LuPoRh (F-43m) was studied in r2SCAN meta-GGA, where its formation energy equals -0.95 eV/atom.
NbRh2 (I4/mmm) was studied in HSE06 hybrid DFT, where its formation energy equals -0.41 eV/atom.